| formula | space group | functional | remark | result |
|---|---|---|---|---|
| VF3 | R-3c | r²SCAN | - | unit cell volume (hexagonal axes, Z = 6) 300.7 Å³ |
| Sr$_5$Nb$_4$O$_{15}$ | P$\bar{3}$c1, trigonal | r²SCAN | - | volume of the unit cell (48 atoms) 639.4 Å³ |
| HgZnSSe | P3m1, trigonal | PBEsol | - | volume of the unit cell (8 atoms) 190.2 Å³ |
| Bi2CdO4 | R-3m | HSE06+D3 | - | unit cell volume (hexagonal axes) 367.1 Å³; number of formula units Z 3 |
| In$_6$AlAsSb$_6$ | Imm2, orthorhombic | HISS | - | unit cell volume (28 atoms) 910.0 Å³ |
| YCd$_2$NbO$_6$ | R3, rhombohedral | SevenNet-l3i5+D3(BJ) (machine-learned potential) | - | unit cell volume (hexagonal axes) 404.5 Å³; number of atoms in the cell 30; volume per atom 13.48 Å³ |
| RbNa$_5$As$_2$ | Immm, orthorhombic | r²SCAN | - | cell volume 509.3 Å³; number of formula units Z 2; volume per atom 31.83 Å³ |
| In5N2As2Sb | Cm | PET-MAD-S 1.6 (machine-learned potential) | - | conventional cell volume (20 atoms) 465.5 Å³; volume per atom 23.28 Å³ |
| MgPdZn$_2$ | P4/mmm, tetragonal | r²SCAN | - | unit cell volume 59.72 Å³; number of formula units Z 1 |
| La$_4$BiAsPTe | P2/m, monoclinic | PET-OMAD-S (machine-learned potential) | - | unit cell volume 247.8 Å³; number of formula units Z 1; volume per atom 30.97 Å³ |
| MgAsS3 | C2/m | r2SCAN+rVV10 | - | unit cell volume (20 atoms) 436.0 Å³ |
| YCo$_3$ | R$\bar{3}$m, rhombohedral | r²SCAN | - | unit cell volume (hexagonal axes) 528.8 Å³; number of atoms in the cell 36 |
| SrCaRu$_2$O$_6$ | I$\bar{4}$2m, tetragonal | PBEsol | - | unit cell volume 231.8 Å³; number of formula units Z 2; volume per atom 11.59 Å³ |
| Bi2TeO6 | Aea2 | r²SCAN | - | unit cell volume (36 atoms) 485.1 Å³; volume per atom 13.47 Å³ |
| Mg2CdBN3 | P63/mmc | r²SCAN | - | unit cell volume 192.1 Å³; number of formula units Z 2; volume per atom 13.72 Å³ |
| Co$_4$InBi | P$\bar{6}$m2, hexagonal | SevenNet-0 (machine-learned potential) | - | unit-cell volume (Z = 1) 87.88 Å³; volume per atom 14.65 Å³ |
| ThCr2Si2-type LaNi$_2$As$_2$ | - | r²SCAN | - | cell volume 173.5 Å³; number of atoms in the cell 10 |
| Cd6S5Se | C222 | r²SCAN | - | cell volume V 622.3 Å³; number of atoms in the cell 24; volume per atom 25.93 Å³ |
| LaBiGa$_2$O$_6$ | P4/mmm, tetragonal | SevenNet-l3i5 (machine-learned potential) | - | volume of the unit cell 119.3 Å³; number of formula units Z 1 |
| Al$_2$V$_4$O$_{13}$ | P$\bar{1}$, triclinic | r²SCAN | - | unit-cell volume (19 atoms) 236.7 Å³; volume per atom 12.46 Å³ |
| NaLi$_5$Sn$_2$ | R3m, rhombohedral | r²SCAN | - | cell volume (hexagonal axes, 48 atoms) 934.6 Å³ |
| AlGaS3 | R3c | LDA | - | volume of the unit cell (hexagonal axes) 516.2 Å³; number of formula units Z 6 |
| Mg$_3$CdO$_4$ | Pmmm, orthorhombic | r2SCAN-L | - | conventional cell volume 83.34 Å³; number of atoms in the cell 8 |
| Rb$_2$Mn$_3$Cl$_8$ | P$\bar{3}$m1, trigonal | r2SCAN+rVV10 | - | conventional cell volume (Z = 1) 398.8 Å³; volume per atom 30.68 Å³ |
| Al$_3$NPAs | P3m1, trigonal | PBEsol | - | unit cell volume 105.3 Å³; number of formula units Z 1 |
| PrAgAl$_3$ | I4mm, tetragonal | PBEsol | - | cell volume (10 atoms) 200.3 Å³ |
| Sr$_2$PdTeO$_6$ | I4/m, tetragonal | PET-OMat-S (machine-learned potential) | - | volume of the conventional unit cell (Z = 2) 275.8 Å³ |
| Tl$_2$Cu$_2$ZrTe$_4$ | C222, orthorhombic | r2SCAN+rVV10 | - | conventional cell volume 524.5 Å³; number of atoms in the cell 18 |
| TiNb$_2$CN$_2$ | P$\bar{3}$m1, trigonal | PET-OMat-S (machine-learned potential) | - | cell volume 64.39 Å³; number of atoms in the cell 6; volume per atom 10.73 Å³ |
| Y$_3$Pd$_2$ | P4/mbm, tetragonal | SevenNet-l3i5 (machine-learned potential) | - | unit-cell volume (10 atoms) 243.7 Å³ |
| LaCo$_2$As$_2$ | Fmmm, orthorhombic | HSE06 | doubtful | volume of the unit cell (Z = 4) 373.8 Å³ |
| Ti6AlSiC4 | P-6m2 | PET-OMat-S (machine-learned potential) | - | conventional cell volume 149.3 Å³; number of atoms in the cell 12; volume per atom 12.44 Å³ |